DFT results

Within PBEsol+DMFT, CoNi3 (I4/mmm, no. 139) is found to have an electronic specific heat coefficient of 109.80 mJ/(mol K²).

Within PBEsol+DMFT, ordered NbCo2Al0.5Ga0.5 (P4/mmm, no. 123) (1/1 superlattice) is found to have an electronic specific heat coefficient of 26.252 mJ/(mol K²).

AlNb2W (P4/mmm, no. 123) was studied in PBEsol+DMFT, where its electronic specific heat coefficient equals 7.660 mJ/(mol K²).

Within PBEsol+DMFT, a (1 1 0)-oriented surface of IrNi3 (P4/mmm, no. 123) (7.3-Å-thick slab) is found to have an electronic specific heat coefficient of 43.04 mJ/(mol K²).

Within PBEsol+DMFT, Ga2NbPd2Zr (Pm, no. 6) is found to have an electronic specific heat coefficient of 9.150 mJ/(mol K²).

Co5Pd (P-3m1) was studied in PBEsol+DMFT, where its electronic specific heat coefficient equals 108.54 mJ/(mol K²).

AgNi2VS4 (P-42m) was studied in PBEsol+DMFT, where its electronic specific heat coefficient equals 67.168 mJ/(mol K²).

SrCo2PAs (I4mm) was studied in PBEsol+DMFT, where its electronic specific heat coefficient equals 19.635 mJ/(mol K²).

Al3Ge2La2LuNi (Amm2, no. 38) (uniaxial strain ε = +2% along [010]) was studied in PBEsol+DMFT, where its electronic specific heat coefficient equals 10.917 mJ/(mol K²).

Within PBEsol+DMFT, C54 TiSi2 (Fddd) is found to have an electronic specific heat coefficient of 2.883 mJ/(mol K²). In the lab, it shows a Sommerfeld coefficient of 3.36 mJ/(mol K²) (face-centred orthorhombic, single crystal, low-temperature heat capacity).

CoCu3Ni2Rh (P2_1/m, no. 11) was studied in PBEsol+DMFT, where its electronic specific heat coefficient equals 77.84 mJ/(mol K²).

Within PBEsol+DMFT, Cs2NiRhS4 (P2/c, no. 13) is found to have an electronic specific heat coefficient of 34.952 mJ/(mol K²).